Computed values

PdRuTi2 (space group P4/mmm)
functional: DFT-r2SCAN
energy above the convex hull: 92 meV/atom
cohesive energy Ec: 5.55 eV/atom
density of states at the Fermi energy: 0.94 per eV per atom
band value of the electronic specific heat coefficient: 8.84 mJ/(mol K²)
D_calc: 8.40 g/cc

ordered Mg0.625Zn0.375 (space group Cmmm)
functional: DFT-r2SCAN
energy above the convex hull: 58 meV/atom
cohesive energy Ec: 1.66 eV/atom
density of states at the Fermi energy: 0.32 per eV per atom
band value of the electronic specific heat coefficient: 0.75 mJ/(mol K²)
D_calc: 3.54 g/cc

PtHo2 (space group Pnma)
functional: DFT-r2SCAN
remark: 4f levels left out
energy above the convex hull: 0.0 meV/atom
density of states at the Fermi energy: 0.86 per eV per atom
band value of the electronic specific heat coefficient: 6.12 mJ/(mol K²)
D_calc: 11.97 g/cc
E_form (SOC): -1.063 eV/atom

ScZnAl (space group Imma)
functional: DFT-r2SCAN
energy above the convex hull: 15 meV/atom
cohesive energy Ec: 3.50 eV/atom
density of states at the Fermi energy: 0.73 per eV per atom
band value of the electronic specific heat coefficient: 5.16 mJ/(mol K²)
D_calc: 4.42 g/cc